compound, space group, case, functional, "c-axis lattice thermal conductivity at 300 K (BTE, PBEsol) [W/(m·K)]"
TiGe2O6, #136, "temperature: 300, grain: 20", GGA-PBEsol, 17.98